Calculations on CuC2N3 [Cmcm] with rev-vdW-DF2 (remark: doubtful: it relaxed to a cell whose proportions differ from the given one's by over 8%) yield a volume of the unit cell of 317.1 Å³ and a number of atoms in the cell of 24. Calculations on ordered Hf0.5Ti0.5GeO4 [C2/m] with PET-OMat-S (machine-learned potential) yield a volume of the unit cell of 257.9 Å³ and a number of atoms in the cell of 24. Calculations on In3AlP2Sb2 [P3m1] with GGA-PBEsol yield a volume of the unit cell of 227.2 Å³ and a number of formula units Z of 1. With r²SCAN+rVV10, we obtain for FrAm2Cl8 [C2/m] a volume of the unit cell of 591.8 Å³ and a number of formula units Z of 2. With r²SCAN, we obtain for ordered LaPd2As1.5P0.5 [Amm2] a volume of the unit cell of 382.3 Å³, a number of atoms in the cell of 20 and a volume per atom of 19.12 Å³. With r²SCAN, we obtain for the W-Ni-Rh compound WNi2Rh [Pmmn] a volume of the unit cell (Z = 2) of 99.76 Å³ and a volume per atom of 12.47 Å³. With r²SCAN, we obtain for lithium monouranate [Pbam] a volume of the unit cell (14 atoms) of 163.2 Å³. With GGA-PBEsol, we obtain for the zirconium titanium nitride Zr2TiN3 [P-3m1] a volume of the unit cell (6 atoms) of 65.83 Å³. With r²SCAN, we obtain for ordered In0.5Al0.5GaO3 [Cm] (remark: doubtful) a volume of the unit cell of 223.2 Å³ and a number of atoms in the cell of 20. With MACE-MPA-0 (machine-learned potential), we obtain for the Y-Nb-Co-Au compound YNbCoAu [Amm2] a volume of the unit cell of 152.8 Å³ and a number of formula units Z of 2. With PET-OMAD-S (machine-learned potential), we obtain for In3Al4AsBi6 [R3m] a volume of the unit cell (hexagonal axes, 42 atoms) of 1388 Å³. Calculations on vanadium metal [Pm-3n] with SevenNet-0 (machine-learned potential) yield a volume of the unit cell of 108.2 Å³ and a number of atoms in the cell of 8.